{"compound": "LuAl2Si2", "space_group": "P-3m1", "method": "HSE06", "unit cell volume (5 atoms) [Å³]": 96.83}
{"compound": "rhombohedral Ni₆Hf₇", "space_group": "R-3m", "method": "r²SCAN", "unit cell volume (hexagonal axes, Z = 3) [Å³]": 622.5}
{"compound": "rhombohedral AlAuO₂", "space_group": "R-3m", "method": "r2SCAN+rVV10", "unit cell volume (hexagonal axes, 12 atoms) [Å³]": 132.4, "volume per atom [Å³]": 11.03}
{"compound": "cubic VMnCsO₄", "space_group": "F-43m", "method": "r2SCAN+U", "unit cell volume [Å³]": 614.9, "number of formula units Z": 4}
{"compound": "cubic TiGe", "space_group": "P2₁3", "method": "r²SCAN", "unit cell volume (8 atoms) [Å³]": 130.2}
{"compound": "tetragonal CoTa₂B₂", "space_group": "P4/mbm", "method": "GGA-PBE", "unit cell volume [Å³]": 112.3, "number of formula units Z": 2}
{"compound": "TiP", "space_group": "Fm-3m", "method": "LDA", "unit cell volume [Å³]": 117.4, "number of formula units Z": 4}
{"compound": "tetragonal Ga₂NiCo", "space_group": "P4/mmm", "method": "MACE-MPA-0 (machine-learned potential)", "unit cell volume [Å³]": 48.82, "number of formula units Z": 1}
{"compound": "monoclinic In₂Si", "space_group": "P2₁/m", "method": "r²SCAN", "unit cell volume (Z = 26) [Å³]": 1931}
{"compound": "cuprite (cuprous oxide)", "method": "PBE+SOC", "unit cell volume [Å³]": 79.96, "number of formula units Z": 2, "volume per atom [Å³]": 13.33}
{"compound": "Ca2Pt2Ga", "space_group": "Immm", "method": "GGA-PBEsol", "unit cell volume (Z = 2) [Å³]": 206.7}
{"compound": "triclinic CdRbGeAs₂", "space_group": "P-1", "method": "r²SCAN", "unit cell volume (Z = 4) [Å³]": 562.8}
{"compound": "hexagonal V₂La", "space_group": "P6/mmm", "method": "GGA-PBEsol", "remark": "not the ground state; doubtful", "unit cell volume [Å³]": 59.45, "number of formula units Z": 1}
{"compound": "hexagonal Pd₃NaB", "space_group": "P6/mmm", "method": "r²SCAN", "unit cell volume (Z = 2) [Å³]": 147.3, "volume per atom [Å³]": 14.73}
{"compound": "defect chalcopyrite cadmium gallium selenide", "method": "SevenNet-l3i5+D3(BJ) (machine-learned potential)", "unit cell volume [Å³]": 358.4, "number of atoms in the cell": 14}
{"compound": "Cr2NiB2", "space_group": "Immm", "method": "r²SCAN", "unit cell volume [Å³]": 90.80, "number of atoms in the cell": 10}